DFT results

At the DFT-HSE06 level, Mo₃Se₂S₄ [Amm2, orthorhombic] shows a calculated direct gap Eg^dir of 2.05 eV.